Calculated properties

crystal  space group  system  method  remark  result
Ti₂NbC₂  C2/c, #15  -  PET-OMat-S (machine-learned potential)  without LO-TO splitting  highest Γ-point phonon frequency 648 cm⁻¹
V₄Mo₅  C2/m, #12  -  r²SCAN  -  theoretical electronic band gap 0.00 eV
hydrogenated amorphous silicon, with 10% H  -  vacancy on the H site (V_H), avg. over sites  HSE  this method failed its lab check in oxides; a learned potential made the glass  ε(+/0) − Ev 0.53 eV; Ec − ε(+/0) 0.94 eV; ε(0/−) − Ev 0.73 eV; Ec − ε(0/−) 0.74 eV
LiSr₂CuSb₂  P6̄m2, #187  -  GGA-PBEsol  doubtful  static k value 22.6
ZrCl3  C2/m  -  r2SCAN+rVV10  -  net spin moment 0.00 Bohr magnetons per atom
Mo₂Ga₃Al₄  C2/m, #12  -  r²SCAN  -  electronic density of states at the Fermi level N(EF) 0.30 per eV per atom
Cs2KEuF6  Fm-3m  -  HSE  -  theoretical minimum direct band gap 5.33 eV
BaNiIn(201̄) surface  C2/m, #12  Ba-terminated, with In beneath  r²SCAN  -  specific surface energy 0.74 J/m²
Si₃N₄(101̄0) (P6₃/m)/Ti(0001) (P6₃/mmc), which rearranged  -  -  r2SCAN+rVV10  an idealized interface; this method failed its lab check  relaxed-ion inverse interface capacitance -1.1 m²/F; added EOT (electronic + ionic response) -0.4 Å
Hf4N5  I4/m  -  r²SCAN  -  bulk modulus B0 228 GPa
Ca₂Pd₂In₃  C2/m, #12  -  r²SCAN  -  electronic density of states at the Fermi level N(EF) 0.38 per eV per atom
PdSbAs2  C2/m  -  r²SCAN  -  interband ε2 at 0.5 eV 38; interband ε2 at 0.75 eV 31; interband ε2 at 1 eV 33; interband ε2 at 1.25 eV 36; interband ε2 at 1.5 eV 33; interband ε2 at 2 eV 20